Calculated properties

Q: What does r²SCAN+U give for K₂NiF₅ (space group P2₁/c)?
A: The min ω_opt(Γ) over both magnetic orders is 24 cm⁻¹ and the spin-induced phonon frequency shift at the Gamma point is 28 cm⁻¹.